Simulation summary

Compound, Symmetry, Case, Theory, Result
tetragonal InCu2Y2, "P4/mbm, tetragonal", -, r²SCAN, indium electric field gradient (V_zz) 9.48 ×10²¹ V/m²; In quadrupolar asymmetry parameter η_Q 0.00; modulus of the indium nuclear quadrupole coupling e²Qq/h 177 MHz; In NQR frequency ν_NQR (highest line) 29.5 MHz
rhombohedral AlGaP2, "R3m, rhombohedral", "point defect Si_Ga, in the growth limit that most favours this defect", r²SCAN with HSE06 band edges, formation energy ΔE_f with the Fermi level at the center of the bandgap 0.06 eV